With r2SCAN+rVV10, we obtain for C$_{13}$H$_{11}$FeN$_{2}$O$_{9}$ [P-1] a nearest neighbours (H–O) of 0.97 Å, a nearest neighbours (H–C) of 1.08 Å, a nearest neighbours (C–O) of 1.23 Å, a nearest neighbours (N–O) of 1.32 Å, a nearest neighbours (N–C) of 1.33 Å and a nearest neighbours (Fe–O) of 1.96 Å. With r2SCAN+U, we obtain for Cd$_{2}$Fe$_{3}$O$_{8}$ [C2] a nearest neighbours (Fe–O) of 1.82 Å and a nearest neighbours (Cd–O) of 2.21 Å. With r²SCAN, we obtain for FeIrGa [P-62m] a nearest neighbours (Ir–Ga) of 2.53 Å and a nearest neighbours (Fe–Ir) of 2.66 Å. With r²SCAN, we obtain for CrFeRh$_{6}$ [P4/mmm] a nearest neighbours (Cr–Rh) of 2.67 Å, a nearest neighbours (Fe–Rh) of 2.67 Å and a nearest neighbours (Rh–Rh) of 2.67 Å. With r2SCAN+rVV10, we obtain for C$_{12}$H$_{6}$N$_{4}$ [C2/c] a nearest neighbours (C–H) of 1.08 Å, a nearest neighbours (C–N) of 1.15 Å and a nearest neighbours (C–C) of 1.39 Å. With r²SCAN, we obtain for LiO$_{4}$OsRb$_{3}$ [C2/c] a nearest neighbours (Os–O) of 1.89 Å, a nearest neighbours (Li–O) of 1.92 Å and a nearest neighbours (Rb–O) of 2.80 Å. Calculations on LiCePo2 [R-3m] with r2SCAN+rVV10 yield a nearest neighbours (Li–Po) of 3.14 Å and a nearest neighbours (Ce–Po) of 3.27 Å. Calculations on BiIn2Se4I [Pnma] with r2SCAN+rVV10 yield a nearest neighbours (In–Se) of 2.61 Å, a nearest neighbours (Bi–Se) of 2.72 Å and a nearest neighbours (In–I) of 2.73 Å. With r²SCAN, we obtain for Ca5AlTi3NbSi5O25 [P-1] a nearest neighbours (Si–O) of 1.62 Å, a nearest neighbours (Al–O) of 1.82 Å, a nearest neighbours (Ti–O) of 1.86 Å, a nearest neighbours (Nb–O) of 1.89 Å and a nearest neighbours (Ca–O) of 2.25 Å. With r2SCAN+rVV10, we obtain for Cs$_{2}$Se$_{4}$TiZn [Fddd] a nearest neighbours (Ti–Se) of 2.39 Å, a nearest neighbours (Zn–Se) of 2.46 Å and a nearest neighbours (Cs–Se) of 3.67 Å. Calculations on Sr6Bi2Ga12O27 [R3] with r²SCAN yield a nearest neighbours (Ga–O) of 1.82 Å, a nearest neighbours (Bi–O) of 2.17 Å and a nearest neighbours (Sr–O) of 2.47 Å. Calculations on Co$_{3}$Ti$_{4}$ [R-3] with r²SCAN yield a nearest neighbours (Ti–Co) of 2.57 Å and a nearest neighbours (Ti–Ti) of 2.62 Å.